When CuAl2-type FeGe2 is calculated with DFT (r2SCAN), the rms displacement along one axis at 298 K (Fe) is 0.065 Å and the rms displacement along one axis at 298 K (Ge) is 0.078 Å.